Calculated properties

Sr2CuZn2Sb3 in #194 / DFT-HSE06 / computed minimum vertical gap between the valence and conduction bands 0.13 eV / computed E_gap with SO coupling 0.00 eV
amorphous SiO2/HfO2 gate stack with 75% Nb–25% Ti oxide dipole layer / DFT-r2SCAN (remark: a learned potential made the glass) / thickness gain 3.16 angstrom / E_form per cation w.r.t. crystalline oxide 0.058 eV
ErCuGe in #186 / DFT-r2SCAN / Cu-site Vzz 3.54 ×10²¹ V/m² / Cu-site field-gradient asymmetry parameter 0.00 / magnitude of e²qQ/h at the Cu site 18.9 MHz / highest nuclear quadrupole resonance frequency of copper 9.43 MHz / Ge-site Vzz 4.08 ×10²¹ V/m² / Ge-site field-gradient asymmetry parameter 0.00
BaAgSb in P63/mmc, electrons / HSE06 + SOC / (PF/τ)_max (300 K) 12 ×10¹⁰ W/(m K² s) / (PF/τ)_max (600 K) 36 ×10¹⁰ W/(m K² s) / (PF/τ)_max (900 K) 68 ×10¹⁰ W/(m K² s)
R-3c GaF3 (01-12)/R-3c IrF3 (01-12) junction / r²SCAN+rVV10 with HSE06 band edges / Ev(GaF3) - Ev(IrF3) -4.30 eV / Ec(GaF3) - Ec(IrF3) 0.235 eV
LaAgSn in #187 / DFT-r2SCAN / closest Ag–Sn contact distance 2.78 angstrom / closest La–Ag contact distance 3.35 angstrom / closest La–Sn contact distance 3.40 angstrom
Ba2ScAlS5 in Cmc21, at 300 K / r²SCAN+rVV10 / median speed of heat-carrying phonons along the lowest-κ direction 2.1 km s⁻¹ / median lifetime of heat-carrying phonons along the direction of lowest thermal conductivity 30 ps
CoAu5 in #65 / WC (remark: not the ground state) / density of states N(E) averaged over approximately EF ± 0.2 eV 0.972 states/eV per atom / spin polarization P close to the Fermi level -69.70 % / maximum local spin moment 1.859 Bohr magnetons
C10H5Ag2N3O4 in #9 / r²SCAN+rVV10 / K0 27 GPa
Zr2AlSi2 in #15 / DFT-r2SCAN / imaginary dielectric function ε2 (interband only) at 0.5 eV 64 / imaginary dielectric function ε2 (interband only) at 0.75 eV 37 / imaginary dielectric function ε2 (interband only) at 1 eV 33 / imaginary dielectric function ε2 (interband only) at 1.25 eV 28 / imaginary dielectric function ε2 (interband only) at 1.5 eV 24 / imaginary dielectric function ε2 (interband only) at 2 eV 18
ZnAlAsS in #160 / DFT-r2SCAN / average longitudinal optical (LO) phonon energy 41 meV
Ra4SbBr4 in #12 / r²SCAN+rVV10 / mean atomic volume 46.2 Å3/atom
KLiGeO3 in #63 / DFT-HSE06 / computed band gap 5.37 eV
Hg3STe2 in Cmc21, (100) surface, 6.7 Å film / DFT-HSE06 / surface electron affinity 4.00 eV
SnGe7Te8 in R3m / r²SCAN+rVV10 / K0 36 GPa
LaGdO2 in #166 / DFT-r2SCAN / formation enthalpy -3.06 eV per atom